First-principles data

Task: estimate the HSE06 + SOC result for positive charge carriers (holes) in PdS2 (space group C2/m).
Answer: Seebeck coefficient at 900 K (doping 1e+18 per cm³) 153 μV/K, Seebeck coefficient at 900 K (doping 1e+19 per cm³) 435 μV/K, Seebeck coefficient at 900 K (doping 1e+20 per cm³) 260 μV/K and Seebeck coefficient at 900 K (doping 1e+21 per cm³) 90 μV/K

Task: estimate the DFT (r2SCAN) result for α-MgH2(100) surface (space group P4_2/mnm).
Answer: surface energy 0.65 J/m²